Calculated properties

La0.267In0.733Te (space group Fm-3m), random mixed crystal by r²SCAN+rVV10 -> mixing energy -6.7 meV/atom, interaction parameter -0.069 eV per shared site, density 6.25 g/cm³, volume above Vegard's law 7.8 %
HgTe0.119S0.881 (space group P3221), random mixed crystal by r²SCAN+rVV10 -> mixing energy 12.6 meV/atom, interaction parameter 0.240 eV per shared site, density 8.16 g/cm³, volume above Vegard's law 1.0 %